Simulation summary

Task: estimate the Stillinger-Weber (force field) result for Zn7S2Se2Te3 (space group R3m, #160).
Answer: unit cell volume (hexagonal axes) 1029 Å³, number of formula units Z 3 and volume per atom 24.49 Å³